Within r2SCAN+rVV10, BaYAuSe₃ [Cmcm] is found to have an electron effective mass mn* (density of states) of 1.1 m_0, a conduction band effective density of states Nc at 300 K of 3e+19 cm^-3, an energy of the next conduction band above the lowest one of 0.05 eV, a mh* of 0.60 m_0, a valence band DOS mass of 0.69 m_0 and an effective density of states in the valence band at 300 K of 1.4e+19 cm^-3.